Formula & Symmetry & Theory & Remark & Result \\
\hline
LaYAl2O6 & P4/mmm & r²SCAN & - & cell volume (Z = 1) 104.2 Å³; volume per atom 10.42 Å³ \\
In$_7$P$_6$As & R3m & GGA-PBEsol & - & cell volume (hexagonal axes) 1083 Å³; number of atoms in the cell 42 \\
FeAu7 & Fm-3m & r²SCAN & not the ground state & volume of the conventional unit cell (32 atoms) 547.3 Å³; volume per atom 17.10 Å³ \\
hexagonal MoSi$_2$ & - & HISS & - & unit cell volume 116.9 Å³; number of formula units Z 3 \\
MoNbS$_4$ & Pmmn & HSE06+D3(BJ) & - & unit cell volume 208.8 Å³; number of formula units Z 2; volume per atom 17.40 Å³ \\
KCo$_2$Sb$_2$ & I4/mmm & GGA-PBEsol & - & unit cell volume 223.6 Å³; number of formula units Z 2; volume per atom 22.36 Å³ \\
LiPt$_4$Sn$_7$ & P-43m & r²SCAN & - & volume of the unit cell 262.3 Å³; number of atoms in the cell 12; volume per atom 21.86 Å³ \\
4H-SiC & P6$_3$mc & non-SCC DFTB (tight binding) & - & conventional cell volume 84.37 Å³; number of formula units Z 4; volume per atom 10.55 Å³ \\
Cd2AlGa3Se8 & C2 & GGA-PBEsol & - & conventional cell volume 707.5 Å³; number of atoms in the cell 28 \\
Sr6Sn2OF & Fm-3m & r²SCAN & - & unit cell volume 1110 Å³; number of atoms in the cell 40 \\
Ag$_2$CdSnSe$_3$Te & Cm & N12 & - & volume of the conventional unit cell (Z = 2) 464.4 Å³ \\
3R-MoSe$_2$ & R3m & rev-vdW-DF2 & - & unit cell volume (hexagonal axes) 189.6 Å³; number of formula units Z 3; volume per atom 21.07 Å³ \\
C40 CrSi$_2$ & - & r²SCAN & - & unit cell volume 104.2 Å³; number of atoms in the cell 9 \\
Li$_{14}$Pt$_5$B$_{10}$C$_{10}$ & R-3m & optB88-vdW & - & unit cell volume (hexagonal axes, Z = 3) 1085 Å³ \\
KMn(CO$_3$)F & P-6c2 & r2SCAN+U & - & unit cell volume 191.8 Å³; number of formula units Z 2 \\
PtAg$_3$ & Cmmm & PET-MAD-S 1.6 (machine-learned potential) & - & unit cell volume 133.4 Å³; number of atoms in the cell 8 \\
hexagonal InGaO3 & P63/mmc & GGA-PBE & - & cell volume V 121.2 Å³; number of formula units Z 2; volume per atom 12.12 Å³ \\
Nb$_4$MgC$_2$As & P-6m2 & r²SCAN & - & volume of the conventional unit cell 122.2 Å³; number of atoms in the cell 8 \\
Cs$_3$PS$_3$ & R3m & HSE & - & unit cell volume (hexagonal axes, Z = 3) 745.2 Å³ \\
SrPbZr2O6 & P4/mmm & r²SCAN & - & unit cell volume 143.3 Å³; number of formula units Z 1; volume per atom 14.33 Å³ \\
TiPt3S3Te4Se & Cm & r2SCAN+D3(BJ) & - & cell volume V 550.4 Å³; number of atoms in the cell 24; volume per atom 22.93 Å³ \\
Cu$_2$Al$_2$S$_3$Se & C2 & vdW-DF-C09 & - & conventional cell volume 307.1 Å³; number of formula units Z 2 \\
Mn$_2$PI & R-3m & PET-OMat-S (machine-learned potential) & - & volume of the conventional unit cell (hexagonal axes) 225.6 Å³; number of atoms in the cell 12 \\
Yb3Pd4Ge4 & Immm & r²SCAN & - & cell volume (Z = 2) 407.7 Å³; volume per atom 18.53 Å³ \\